| Compound | Symmetry | Case | Theory | Remark | κ<sub>lat</sub> (a axis) [W/mK] | Lattice thermal conductivity along [010] [W/mK] | Lattice thermal conductivity along [001] [W/mK] |
|---|---|---|---|---|---|---|---|
| Sr<sub>2</sub>Hf<sub>7</sub>O<sub>16</sub> (strontium hafnium oxide) | R-3 | at 300 K | r2SCAN meta-GGA | - | 5.5 | 5.5 | 6.6 |
| ScV(PO4)2 | C2/m | at 300 K | r2SCAN+U | - | 9.9 | 16 | 11 |
| MgIn<sub>2</sub>P<sub>2</sub> (magnesium indium phosphide) | P6<sub>3</sub>/mmc | at 300 K | r2SCAN meta-GGA | metallic, and in good metals electrons carry most of the heat; the lattice part leaves out scattering by electrons, so may be too high | 2.3 | 2.3 | 3.0 |
| KDyS<sub>2</sub> (potassium dysprosium sulfide) | R-3m | at 300 K | r2SCAN+rVV10 | - | 6.3 | 6.3 | 3.1 |